Computed values

Ba<sub>2</sub>Zn<sub>2</sub>P<sub>2</sub>O (C2/m), T = 300 K
functional: r2SCAN meta-GGA
third-order anharmonic force in classically sampled thermal configurations as a percent of the harmonic force: 22
% of heat-carrying phonon scattering from 4ph processes: 7
100 × κ<sub>C</sub>/(κ<sub>P</sub> + κ<sub>C</sub>): 5